Mg₈O₇(OH)₂ (space group P1̄) was studied in r2SCAN+rVV10, where its cell volume equals 168.2 Å³ and its number of atoms in the cell equals 19.
Cs₂TaNbS₆ (space group Fm3̄m) was studied in PET-OMAD-S (machine-learned potential), where its cell volume equals 918.6 Å³, its number of formula units Z equals 4 and its volume per atom equals 22.96 Å³.